TiWO5 (space group Amm2)
functional: r2SCAN meta-GGA
cell volume (Z = 2): 182.0 Å³
volume per atom: 13.00 Å³

SrO6Br2 (space group C2/c)
functional: SevenNet-0 (machine-learned potential)
unit-cell volume: 626.0 Å³
number of atoms in the cell: 36

LaBi2FeO6 (space group R3)
functional: DFT (PBE)
cell volume (hexagonal axes): 464.5 Å³
number of atoms in the cell: 30
volume per atom: 15.48 Å³

W2MoSi5Ge (space group C2)
functional: DFT-LDA
unit cell volume: 239.5 Å³
number of atoms in the cell: 18
volume per atom: 13.31 Å³

LiPt2Bi4 (space group R-3m)
functional: optB86b-vdW
unit cell volume (hexagonal axes, 21 atoms): 520.8 Å³

ordered MnSb0.25As0.75 (space group P-6m2)
functional: r2SCAN meta-GGA
conventional cell volume: 147.8 Å³
number of atoms in the cell: 8
volume per atom: 18.47 Å³

MgFePt6 (space group Fm-3m)
functional: r2SCAN meta-GGA
conventional cell volume (Z = 4): 475.5 Å³

kusachiite (copper bismuthate)
functional: r2SCAN meta-GGA
cell volume: 422.2 Å³
number of formula units Z: 4

Ba2PbSnO6 (space group Fm-3m)
functional: DFT (PBE)
volume of the conventional unit cell (40 atoms): 624.0 Å³

Ag2In2GeS6 (space group Cc)
functional: r2SCAN+rVV10
volume of the unit cell (Z = 4): 1011 Å³
volume per atom: 22.97 Å³

Ti2NbCN2 (space group Imm2)
functional: HSE06 hybrid DFT
volume of the unit cell (Z = 2): 119.6 Å³

NbMo (space group Cmmm)
functional: r2SCAN+D3(BJ)+SOC
volume of the conventional unit cell: 65.66 Å³
number of formula units Z: 2
volume per atom: 16.42 Å³